First-principles data

Li3Ba2NbN4 (C2/c), electrons / HSE06+SOC / Seebeck coefficient S at T = 900 K and doping concentration 1e+18 cm⁻³: -773 μV/K / Seebeck coefficient S at T = 900 K and doping concentration 1e+19 cm⁻³: -575 μV/K / Seebeck coefficient S at T = 900 K and doping concentration 1e+20 cm⁻³: -376 μV/K / Seebeck coefficient S at T = 900 K and doping concentration 1e+21 cm⁻³: -179 μV/K